DFT results

Formula & Symmetry & Method & Result \\
\hline
CaPtGa & Pnma, #62 & PET-OMAD-S (machine-learned potential) & unit-cell volume 232.9 Å³; number of atoms in the cell 12 \\
Ca2Sc3Se6 & C2/m & r²SCAN+D3(BJ)-ATM & cell volume V 527.9 Å³; number of formula units Z 2 \\
B1 barium sulphide & - & r2SCAN & unit-cell volume 265.2 Å³; number of atoms in the cell 8; volume per atom 33.15 Å³ \\
Ta2PdAu3 & P4mm & optB88-vdW & unit cell volume (Z = 1) 103.2 Å³; volume per atom 17.20 Å³ \\